Calculated properties

[DFT-r2SCAN] Ni₂Pt₇ (P3̄1m): C11 = 381 GPa, C12 = 190 GPa, C13 = 175 GPa, C33 = 377 GPa, C44 = 76.1 GPa, C15 = 20.5 GPa
[r2SCAN+D3(BJ)] NbSnPtSe₆ (R3), at a pressure of 1 GPa: V/N = 23.5 Å^3/atom
[DFT-r2SCAN] ScMn₄P₂ (P4₂/mnm): ε′(633 nm) = 4.5, imaginary part of the dielectric function at 633 nm = 21
[DFT-r2SCAN] Sr2CaAu (Cmcm): luminous transmittance T_lum for a 10 nm thin film = 55 %, width of the hyperbolic region = 0.00 eV, mean imaginary dielectric constant ε₂ due to interband transitions at wavelengths of 800 to 2500 nm = 28
[r2SCAN+rVV10] Sr₂PtBiN (P4/mmm): zz component of the Sr electric-field-gradient tensor in its principal axis system = 3.36 ×10²¹ V/m², electric field gradient asymmetry η at the strontium nucleus = 0.48, magnitude of e²qQ/h at the Sr site = 24.8 MHz, highest pure quadrupole resonance frequency of strontium = 4.05 MHz, zz component of the Bi electric-field-gradient tensor in its principal axis system = 72.8 ×10²¹ V/m², electric field gradient asymmetry η at the bismuth nucleus = 0.00
[DFT-r2SCAN] ZrMn₄Si₂ (P4₂/mnm), (201) surface plane: WF = 4.19 eV
[DFT-r2SCAN] FeNi4Cu (Pmmm): bare Drude plasma energy = 6.17 eV, lowest unscreened intraband plasma energy over electric-field directions = 5.76 eV, lowest plasmon energy ħω_pl = 11.41 eV, localized surface plasmon resonance quality factor −ε_1/ε_2 at 633 nm = 0.40, solar energy absorption of an opaque layer = 31 %, luminous transmittance T_lum for a 10 nm thin film = 19 %
[r2SCAN+rVV10] 1L Bi₂Se₃ on a Bi(0001) electrode: unrelaxed separation energy per unit area = 0.317 J/m^2, height of the monolayer above the substrate surface = 3.03 angstrom, WF of the contact = 4.33 eV, shift of the vacuum level caused by the 2D overlayer = 0.368 eV
[DFT-r2SCAN] La₂Pd₂In₃ (C2/m): C11 = 103 GPa, C12 = 65.2 GPa, C13 = 59.4 GPa, C22 = 113 GPa, C23 = 68.5 GPa, C33 = 89.9 GPa
[DFT-r2SCAN] Sc₃Ru₃SiAs₂ (P6̄2m): reflectance trough wavelength = 460 nm, reflectivity at the bottom of the spectral dip = 46 %
[r2SCAN with spin–orbit coupling] V₂NiGe (P4/mmm): orbital contribution to the V magnetic moment with spins oriented along the c axis = -0.013 μ_B, orbital moment of V for a-axis magnetisation = -0.009 μ_B
[DFT-HSE06] Sb₂OF₈ (P2/c): calculated band gap = 4.65 eV